r²SCAN+rVV10 shifted to the HSE06 gap predicts that RbSrVSe4 (No. 11) has a calculated absorption onset energy minus bandgap of 0.27 eV, a lowest photon energy with direct absorption coefficient α_dir ≥ 10 μm⁻¹ of 2.27 eV, a 589 nm absorption coefficient due to k-conserving transitions of 0.38 per μm and an ideal solar conversion efficiency of a 0.5 micron thick PV cell without phonon-assisted absorption of 17.5 %.

r²SCAN shifted to the HSE06 gap predicts that KLu2CuS4 (No. 63) has a calculated absorption onset energy minus bandgap of 0.44 eV, a lowest photon energy with direct absorption coefficient α_dir ≥ 10 μm⁻¹ of 3.88 eV, a 589 nm absorption coefficient due to k-conserving transitions of 0.00 per μm and an ideal solar conversion efficiency of a 0.5 micron thick PV cell without phonon-assisted absorption of 8.5 %.

r²SCAN shifted to the HSE06 gap predicts that copper(I) perrhenate (No. 110) has a calculated absorption onset energy minus bandgap of 0.05 eV, a lowest photon energy with direct absorption coefficient α_dir ≥ 10 μm⁻¹ of 2.78 eV, a 589 nm absorption coefficient due to k-conserving transitions of 0.00 per μm and an ideal solar conversion efficiency of a 0.5 micron thick PV cell without phonon-assisted absorption of 8.6 %.

r²SCAN+rVV10 shifted to the HSE06 gap gives K3Tl2US6 (No. 2) a calculated absorption onset energy minus bandgap of 0.05 eV, a lowest photon energy with direct absorption coefficient α_dir ≥ 10 μm⁻¹ of 0.97 eV, a 589 nm absorption coefficient due to k-conserving transitions of 14 per μm and an ideal solar conversion efficiency of a 0.5 micron thick PV cell without phonon-assisted absorption of 22.4 %.

r²SCAN+U shifted to the HSE06 gap gives FeAs2O6 (No. 12) a calculated absorption onset energy minus bandgap of 1.66 eV, a lowest photon energy with direct absorption coefficient α_dir ≥ 10 μm⁻¹ of 5.05 eV, a 589 nm absorption coefficient due to k-conserving transitions of 0.00 per μm and an ideal solar conversion efficiency of a 0.5 micron thick PV cell without phonon-assisted absorption of 0.7 %.

r²SCAN+U shifted to the HSE06 gap predicts that Na2MnPd2O6 (No. 12) has a calculated absorption onset energy minus bandgap of 0.07 eV, a lowest photon energy with direct absorption coefficient α_dir ≥ 10 μm⁻¹ of 1.19 eV, a 589 nm absorption coefficient due to k-conserving transitions of 17 per μm and an ideal solar conversion efficiency of a 0.5 micron thick PV cell without phonon-assisted absorption of 30.4 %.

r²SCAN shifted to the HSE06 gap predicts that SrAgCrSe3 (No. 11) has a calculated absorption onset energy minus bandgap of 0.52 eV, a lowest photon energy with direct absorption coefficient α_dir ≥ 10 μm⁻¹ of 1.93 eV, a 589 nm absorption coefficient due to k-conserving transitions of 21 per μm and an ideal solar conversion efficiency of a 0.5 micron thick PV cell without phonon-assisted absorption of 19.6 %.

r²SCAN+U shifted to the HSE06 gap gives Mn3PaO6 (No. 1) a calculated absorption onset energy minus bandgap of 0.10 eV, a lowest photon energy with direct absorption coefficient α_dir ≥ 10 μm⁻¹ of 2.68 eV, a 589 nm absorption coefficient due to k-conserving transitions of 0.00 per μm and an ideal solar conversion efficiency of a 0.5 micron thick PV cell without phonon-assisted absorption of 9.7 %.

r²SCAN+rVV10 shifted to the HSE06 gap predicts that NaOsBr5 (No. 15) has a calculated absorption onset energy minus bandgap of 0.08 eV, a lowest photon energy with direct absorption coefficient α_dir ≥ 10 μm⁻¹ of 1.55 eV, a 589 nm absorption coefficient due to k-conserving transitions of 8.3 per μm and an ideal solar conversion efficiency of a 0.5 micron thick PV cell without phonon-assisted absorption of 31.2 %.

r²SCAN+rVV10 shifted to the HSE06 gap gives Ag2SnTe3 (No. 36) a calculated absorption onset energy minus bandgap of 0.06 eV, a lowest photon energy with direct absorption coefficient α_dir ≥ 10 μm⁻¹ of 1.38 eV, a 589 nm absorption coefficient due to k-conserving transitions of 18 per μm and an ideal solar conversion efficiency of a 0.5 micron thick PV cell without phonon-assisted absorption of 18.9 %.

r²SCAN+rVV10 shifted to the HSE06 gap predicts that C24H18N6O2 (No. 2) has a calculated absorption onset energy minus bandgap of 0.17 eV, a lowest photon energy with direct absorption coefficient α_dir ≥ 10 μm⁻¹ of 2.78 eV, a 589 nm absorption coefficient due to k-conserving transitions of 0.00 per μm and an ideal solar conversion efficiency of a 0.5 micron thick PV cell without phonon-assisted absorption of 9.3 %.

r²SCAN+U shifted to the HSE06 gap gives Ba2NdMoO6 (No. 2) (remark: 4f levels left out) a calculated absorption onset energy minus bandgap of 1.82 eV, a lowest photon energy with direct absorption coefficient α_dir ≥ 10 μm⁻¹ of 3.13 eV, a 589 nm absorption coefficient due to k-conserving transitions of 0.29 per μm and an ideal solar conversion efficiency of a 0.5 micron thick PV cell without phonon-assisted absorption of 7.5 %.

r²SCAN+U+rVV10 shifted to the HSE06 gap predicts that RbNiRuBr6 (No. 149) has a calculated absorption onset energy minus bandgap of 0.10 eV, a lowest photon energy with direct absorption coefficient α_dir ≥ 10 μm⁻¹ of 3.25 eV, a 589 nm absorption coefficient due to k-conserving transitions of 2.1 per μm and an ideal solar conversion efficiency of a 0.5 micron thick PV cell without phonon-assisted absorption of 14.6 %.

r²SCAN shifted to the HSE06 gap gives NaIrF6 (R-3) a calculated absorption onset energy minus bandgap of 0.00 eV, a lowest photon energy with direct absorption coefficient α_dir ≥ 10 μm⁻¹ of 2.04 eV and an ideal solar conversion efficiency of a 0.5 micron thick PV cell without phonon-assisted absorption of 8.0 %.

r²SCAN+U shifted to the HSE06 gap predicts that Cu2MnAsO6 (P1) has a calculated absorption onset energy minus bandgap of 0.24 eV, a lowest photon energy with direct absorption coefficient α_dir ≥ 10 μm⁻¹ of 1.34 eV, a 589 nm absorption coefficient due to k-conserving transitions of 31 per μm and an ideal solar conversion efficiency of a 0.5 micron thick PV cell without phonon-assisted absorption of 24.5 %.

r²SCAN+rVV10 shifted to the HSE06 gap predicts that Ba2GaAsTe5 (Cmc21) has a calculated absorption onset energy minus bandgap of 0.27 eV, a lowest photon energy with direct absorption coefficient α_dir ≥ 10 μm⁻¹ of 2.15 eV, a 589 nm absorption coefficient due to k-conserving transitions of 9.3 per μm and an ideal solar conversion efficiency of a 0.5 micron thick PV cell without phonon-assisted absorption of 24.6 %.